Computed values

optB86b-vdW run on Sb2TeSe2 (R3m) finished: net moment = 0.00 μB/formula unit